Formula & Space group & Method & Result \\
\hline
tetragonal La$_5$Pt$_3$ & I4/mcm & GGA-PBE & density 9.50 g cm⁻³; E$_{hull}$ (compound itself excluded from the hull) 64 meV per atom; atomization energy per atom 5.58 eV/atom; Fermi-level density of states 1.24 per eV per atom \\
orthorhombic NaLi$_2$As & Pnma & r2SCAN+rVV10 & density 2.46 g cm⁻³; E$_{hull}$ (compound itself excluded from the hull) 12 meV per atom; atomization energy per atom 2.57 eV/atom \\
LaLuBiO2 & P4/mmm & r2SCAN+rVV10 & density 8.81 g cm⁻³; E$_{hull}$ (compound itself excluded from the hull) 60 meV per atom; atomization energy per atom 6.31 eV/atom; Fermi-level density of states 0.13 per eV per atom \\
RaPt2O4 & I41/a & r²SCAN & density 10.32 g cm⁻³; E$_{hull}$ (compound itself excluded from the hull) 2 meV per atom; atomization energy per atom 4.79 eV/atom; Fermi-level density of states 0.17 per eV per atom \\
tetragonal KAlTe$_2$ & I4/mcm & r2SCAN+rVV10 & density 4.21 g cm⁻³; E$_{hull}$ (compound itself excluded from the hull) -85 meV per atom; atomization energy per atom 3.37 eV/atom \\
rhombohedral Ca$_2$NI & R$\bar{3}$m & GGA-PBE & density 3.97 g cm⁻³; atomization energy per atom 3.77 eV/atom \\
KNaTeO3 & P63, No. 173 & GGA-PBE & density 3.59 g cm⁻³; atomization energy per atom 3.73 eV/atom \\
monoclinic MnSnO$_4$ & P2/c & r²SCAN & density 6.31 g cm⁻³; E$_{hull}$ (compound itself excluded from the hull) 47 meV per atom; atomization energy per atom 4.87 eV/atom \\